[LDA] YScP2 in P4/mmm, no. 123: transverse sound velocity vt of the polycrystalline aggregate = 3.996 km s⁻¹, elastic Debye temperature θD = 488.0 K
[PET-OMat-S (machine-learned potential)] ZrFeIrIn in F-43m, no. 216: ΔEf = -0.35 eV/atom
[r2SCAN+rVV10] Mg2CdCl6 in C2/m, no. 12: ΔEf = -1.96 eV/atom
[r2SCAN] Zr3NbFe4 in P4/mmm, no. 123: ⟨V_Bader⟩(Zr) = 14.3 Å3, ⟨V_Bader⟩(Nb) = 15.1 Å3, ⟨V_Bader⟩(Fe) = 17.0 Å3
[r2SCAN] BaTi10S16 in P-1, no. 2: Ba 5p orbital occupancy per atom = 6.0, band center ε_5p − EF of occupied Ba states = -14.15 eV, Ti 3d orbital occupancy per atom = 2.8, band center ε_3d − EF of occupied Ti states = -3.09 eV, S 3p orbital occupancy per atom = 4.7, band center ε_3p − EF of occupied S states = -4.11 eV
[r2SCAN] Ca6Au5Sn in Immm, no. 71: bulk resistivity times mean free path along the axis where the product is largest = 18.0 ×10⁻¹⁶ Ω m²
[SCAN0] Rb3SbO4 in Imm2, no. 44, fixed Cs3SbO4 cell: computed direct gap Eg,dir = 4.888 eV
[HISS] CrB-type YSi in Cmcm, no. 63: lowest optical phonon frequency at Γ (imaginary shown as negative) = 159.3 1/cm
[r2SCAN] V2Fe4GeSi in P4/mmm, no. 123: elastic tensor component C11 = 357 GPa, elastic tensor component C12 = 78.8 GPa, elastic tensor component C13 = 143 GPa, elastic tensor component C33 = 299 GPa, elastic tensor component C44 = 143 GPa, elastic tensor component C66 = 101 GPa
[r2SCAN+rVV10] BaAg2SnTe3S in P1, no. 1: band gap pressure coefficient = -77.2 meV/GPa, computed band-gap deformation potential dE_g/d ln V = 2.31 eV, computed direct-gap volume deformation potential aV = 2.31 eV, B = 29.9 GPa
[r2SCAN] Hf2NbNi in P4/mmm: absorptive part of the interband relative permittivity at 0.5 eV = 80, absorptive part of the interband relative permittivity at 0.75 eV = 84, absorptive part of the interband relative permittivity at 1 eV = 57, absorptive part of the interband relative permittivity at 1.25 eV = 39, absorptive part of the interband relative permittivity at 1.5 eV = 40, absorptive part of the interband relative permittivity at 2 eV = 19
[r2SCAN+rVV10] La3B2N4 in Immm, no. 71: mean surface energy of the equilibrium morphology = 1.43 J m-2, proportion of the equilibrium particle surface occupied by the dominant facet type = 40 %, flatness of the equilibrium crystal habit = 1.06, elongation of the Wulff shape = 1.2, particle sphericity from the Wulff construction = 0.93, energy of formation for a particle 5 nanometres in size = -1.412 eV/atom
[r2SCAN] La2Pt4CuAs3 in P-4m2, no. 115: ρ = 11.6 g/cm³
[r2SCAN] LiGeNbO5 in Pnma, no. 62: effective electron mass in the b direction = 1.5 m0, effective mass of electrons along the crystallographic a axis = 2.5 m0
[r2SCAN] SrCa2 in P-3m1, no. 164: R at λ = 450 nm = 64 %, R at λ = 550 nm = 76 %, R at λ = 633 nm = 77 %, R at λ = 650 nm = 77 %
[r2SCAN] Ba2CePtO6 in Fm-3m, no. 225, (110) surface, top layer 2 O, then Ba2CePtO2: WF = 5.51 eV